Simulation summary

r2SCAN+rVV10 run on Br5CaNaRb2 [No. 36] finished: energy above the convex hull = 33 meV atom⁻¹, E_coh = 3.42 eV atom⁻¹, mass per unit volume = 3.50 g/cm^3
DFT-r2SCAN run on Hg5S2Te4Zn [No. 156] (remark: without LO-TO splitting) finished: maximum zone-center phonon frequency (no LO-TO splitting) = 296 cm⁻¹